Computed values

When cubic La₁₂Ni₆Ga [No. 204] is calculated with r2SCAN meta-GGA, the energy above hull is 0.0 meV/atom, the cohesive energy is 4.37 eV/atom, the states at Fermi level is 0.96 per eV per atom, the unenhanced Sommerfeld coefficient is 42.8 mJ/(mol K²) and the density is 6.62 g/cm³.
When orthorhombic HfAsS [No. 71] is calculated with r2SCAN meta-GGA, the energy above hull is 0.0 meV/atom, the cohesive energy is 5.40 eV/atom, the states at Fermi level is 0.17 per eV per atom, the unenhanced Sommerfeld coefficient is 1.20 mJ/(mol K²), the density is 8.36 g/cm³ and the formation energy with spin-orbit coupling is -1.339 eV/atom.
We ran r2SCAN meta-GGA on trigonal BaMgZn₂In₂ [No. 164] and found that its energy above hull is 94 meV/atom, its cohesive energy is 2.23 eV/atom, its states at Fermi level is 0.41 per eV per atom, its unenhanced Sommerfeld coefficient is 5.76 mJ/(mol K²) and its density is 5.70 g/cm³.
We ran r2SCAN meta-GGA on hexagonal YMgZn₂ [No. 194] and found that its energy above hull is 11 meV/atom, its cohesive energy is 2.54 eV/atom, its states at Fermi level is 0.27 per eV per atom, its unenhanced Sommerfeld coefficient is 2.56 mJ/(mol K²) and its density is 5.05 g/cm³.
When tetragonal Li₂Mg₂NiRhIn₂ [No. 115] is calculated with r2SCAN meta-GGA, the energy above hull is 5 meV/atom, the cohesive energy is 3.06 eV/atom, the states at Fermi level is 0.40 per eV per atom, the unenhanced Sommerfeld coefficient is 7.52 mJ/(mol K²) and the density is 5.91 g/cm³.
We ran r2SCAN meta-GGA on monoclinic Y₂V₄Al₃C₃ [No. 15] and found that its energy above hull is 1 meV/atom, its cohesive energy is 5.65 eV/atom, its states at Fermi level is 0.65 per eV per atom, its unenhanced Sommerfeld coefficient is 18.5 mJ/(mol K²) and its density is 4.84 g/cm³.
When monoclinic Gd₆C₃Cl₅ [No. 12] is calculated with r2SCAN meta-GGA, the energy above hull is 0.0 meV/atom, the cohesive energy is 5.43 eV/atom, the states at Fermi level is 0.11 per eV per atom, the unenhanced Sommerfeld coefficient is 3.5 mJ/(mol K²) and the density is 6.20 g/cm³.
We ran r2SCAN meta-GGA on tetragonal LuZnSn₂ [No. 129] and found that its energy above hull is 33 meV/atom, its cohesive energy is 3.46 eV/atom, its states at Fermi level is 0.39 per eV per atom, its unenhanced Sommerfeld coefficient is 3.68 mJ/(mol K²), its density is 8.91 g/cm³ and its formation energy with spin-orbit coupling is -0.376 eV/atom.
When tetragonal SrAg₂InSe₄ [No. 121] is calculated with r2SCAN+rVV10, the energy above hull is 28 meV/atom, the cohesive energy is 3.57 eV/atom, the states at Fermi level is 0.24 per eV per atom, the unenhanced Sommerfeld coefficient is 4.56 mJ/(mol K²) and the density is 5.97 g/cm³.
When trigonal BaSr₁₀Ca₆ [No. 162] is calculated with r2SCAN meta-GGA, the energy above hull is 61 meV/atom, the cohesive energy is 1.86 eV/atom, the states at Fermi level is 0.87 per eV per atom, the unenhanced Sommerfeld coefficient is 35.0 mJ/(mol K²) and the density is 2.29 g/cm³.
We ran r2SCAN meta-GGA on orthorhombic LaPd₅Sb₂ [No. 71] and found that its energy above hull is 90 meV/atom, its cohesive energy is 4.34 eV/atom, its states at Fermi level is 0.58 per eV per atom, its unenhanced Sommerfeld coefficient is 10.96 mJ/(mol K²), its density is 9.48 g/cm³ and its formation energy with spin-orbit coupling is -0.649 eV/atom.
We ran r2SCAN meta-GGA on tetragonal ScFePd₆ [No. 123] and found that its energy above hull is 13 meV/atom, its cohesive energy is 4.66 eV/atom, its states at Fermi level is 0.58 per eV per atom, its unenhanced Sommerfeld coefficient is 10.96 mJ/(mol K²) and its density is 10.2 g/cm³.
When orthorhombic Cu₂GaS₃ [No. 44] is calculated with r2SCAN meta-GGA, the energy above hull is 0.0 meV/atom, the cohesive energy is 3.83 eV/atom, the states at Fermi level is 0.51 per eV per atom, the unenhanced Sommerfeld coefficient is 7.20 mJ/(mol K²) and the density is 4.46 g/cm³.
We ran r2SCAN+rVV10 on orthorhombic Ba₃Pd₄Sb₄ [No. 47] and found that its energy above hull is 17 meV/atom, its cohesive energy is 4.18 eV/atom, its states at Fermi level is 0.30 per eV per atom, its unenhanced Sommerfeld coefficient is 7.8 mJ/(mol K²), its density is 7.40 g/cm³ and its formation energy with spin-orbit coupling is -0.937 eV/atom.
When hexagonal MgAuAl [No. 189] is calculated with r2SCAN meta-GGA, the energy above hull is 32 meV/atom, the cohesive energy is 3.40 eV/atom, the states at Fermi level is 0.37 per eV per atom, the unenhanced Sommerfeld coefficient is 2.64 mJ/(mol K²), the density is 7.63 g/cm³ and the formation energy with spin-orbit coupling is -0.519 eV/atom.
We ran r2SCAN meta-GGA on trigonal LaYPt₂Si₂ [No. 164] and found that its energy above hull is 32 meV/atom, its cohesive energy is 6.03 eV/atom, its states at Fermi level is 0.70 per eV per atom, its unenhanced Sommerfeld coefficient is 9.84 mJ/(mol K²), its density is 8.81 g/cm³ and its formation energy with spin-orbit coupling is -1.230 eV/atom.